{"compound": "Ca4SiSBr2", "space_group": "Cccm, #66", "method": "r2SCAN+rVV10", "unit-cell volume (Z = 4) [Å³]": 851.8}
{"compound": "RbNa2Au3BiSb", "space_group": "R3m, #160", "method": "SevenNet-0 (machine-learned potential)", "unit cell volume (hexagonal axes, 24 atoms) [Å³]": 683.9}
{"compound": "Pd3As", "space_group": "I-4, #82", "method": "r²SCAN", "conventional cell volume (Z = 8) [Å³]": 489.9}
{"compound": "TaNbVN3", "space_group": "P3m1", "method": "LDA", "unit-cell volume (Z = 1) [Å³]": 58.53}